Computed values

[r²SCAN] LaPd2Ga [Cmcm]: mass per unit volume = 8.80 g/cm^3, decomposition energy ΔEd (compound minus competing phases) = 54 meV/atom, cohesive energy (E_coh) = 4.59 eV per atom, electronic DOS g(EF) = 0.48 per eV per atom
[PBE] CrVO3 [R3c]: mass per unit volume = 4.97 g/cm^3, cohesive energy (E_coh) = 5.82 eV per atom
[r²SCAN] CaBe(CO3)F2 [Pma2]: mass per unit volume = 2.40 g/cm^3, cohesive energy (E_coh) = 5.82 eV per atom
[r²SCAN] Nb3Mn10Fe2B4 [Immm]: mass per unit volume = 6.70 g/cm^3, decomposition energy ΔEd (compound minus competing phases) = 33 meV/atom, cohesive energy (E_coh) = 4.79 eV per atom, electronic DOS g(EF) = 0.49 per eV per atom
[r²SCAN] Li2TeO3 [P-1]: mass per unit volume = 3.78 g/cm^3, decomposition energy ΔEd (compound minus competing phases) = -41 meV/atom, cohesive energy (E_coh) = 4.10 eV per atom
[r²SCAN] Ca3EuN2I2 [Pm]: mass per unit volume = 4.92 g/cm^3, decomposition energy ΔEd (compound minus competing phases) = 12 meV/atom, cohesive energy (E_coh) = 3.94 eV per atom
[r²SCAN] AgTe [Pmmn]: mass per unit volume = 7.27 g/cm^3, decomposition energy ΔEd (compound minus competing phases) = 29 meV/atom, cohesive energy (E_coh) = 2.61 eV per atom, electronic DOS g(EF) = 0.37 per eV per atom [observed: AgTe (empressite, Pnma): density 7.51 g/cm³ (298 K, specific gravity)]
[r²SCAN] Ho2NiPt6 [R-3m]: mass per unit volume = 16.52 g/cm^3, decomposition energy ΔEd (compound minus competing phases) = 67 meV/atom, electronic DOS g(EF) = 0.58 per eV per atom
[r²SCAN] Ac3FeSb6 [C222]: mass per unit volume = 7.61 g/cm^3, decomposition energy ΔEd (compound minus competing phases) = 57 meV/atom, cohesive energy (E_coh) = 3.90 eV per atom, electronic DOS g(EF) = 0.34 per eV per atom
[r2SCAN+rVV10] Ti2Mo3Ge3 [Fmm2]: mass per unit volume = 8.26 g/cm^3, decomposition energy ΔEd (compound minus competing phases) = -3 meV/atom, cohesive energy (E_coh) = 5.46 eV per atom, electronic DOS g(EF) = 0.60 per eV per atom
[r2SCAN+rVV10] Ba2Mn4As2Se3 [I-4m2]: mass per unit volume = 5.32 g/cm^3, decomposition energy ΔEd (compound minus competing phases) = 58 meV/atom, cohesive energy (E_coh) = 4.14 eV per atom
[PBEsol] C54-TiSi2: mass per unit volume = 4.17 g/cm^3, electronic DOS g(EF) = 0.37 per eV per atom [observed: density 4.1 g/cm³]
[r²SCAN] BaPt2As2 [P4/nmm]: mass per unit volume = 10.68 g/cm^3, decomposition energy ΔEd (compound minus competing phases) = 70 meV/atom, cohesive energy (E_coh) = 4.66 eV per atom, electronic DOS g(EF) = 0.61 per eV per atom
[r²SCAN] KPd2P2 [I4/mmm], spin-paired calculation: mass per unit volume = 4.87 g/cm^3, cohesive energy (E_coh) = 3.67 eV per atom, electronic DOS g(EF) = 0.43 per eV per atom
[r2SCAN+U] Cs2Tl2V3F13 [P4/mmm]: mass per unit volume = 5.13 g/cm^3, decomposition energy ΔEd (compound minus competing phases) = 67 meV/atom
[PBE] BaBOF3 [P21]: mass per unit volume = 3.93 g/cm^3, decomposition energy ΔEd (compound minus competing phases) = 62 meV/atom, cohesive energy (E_coh) = 5.69 eV per atom
[PBE] Ta4Mo7B8 [Immm], spin-paired calculation: mass per unit volume = 11.11 g/cm^3, cohesive energy (E_coh) = 7.23 eV per atom, electronic DOS g(EF) = 0.36 per eV per atom
[r²SCAN] Rb2WO4 [C2/m]: mass per unit volume = 4.86 g/cm^3, decomposition energy ΔEd (compound minus competing phases) = -122 meV/atom, cohesive energy (E_coh) = 5.34 eV per atom
[r2SCAN+rVV10] CdUO4 [R-3m]: mass per unit volume = 9.21 g/cm^3, decomposition energy ΔEd (compound minus competing phases) = -65 meV/atom, cohesive energy (E_coh) = 5.81 eV per atom
[r2SCAN+U] Ba2HfMoO6 [I4/mmm]: mass per unit volume = 7.59 g/cm^3
[r²SCAN] CoAlF6 [R-3], spin-paired calculation: mass per unit volume = 4.05 g/cm^3, cohesive energy (E_coh) = 4.66 eV per atom
[r²SCAN] Sc3ZnC [Pm-3m]: mass per unit volume = 3.88 g/cm^3, cohesive energy (E_coh) = 4.75 eV per atom, electronic DOS g(EF) = 0.59 per eV per atom
[r2SCAN+rVV10] CaBiI3 [P21/m]: mass per unit volume = 5.20 g/cm^3, cohesive energy (E_coh) = 3.04 eV per atom
[r2SCAN+rVV10] Pt2Au2S3 [I41/amd]: mass per unit volume = 10.03 g/cm^3, decomposition energy ΔEd (compound minus competing phases) = 39 meV/atom, cohesive energy (E_coh) = 4.46 eV per atom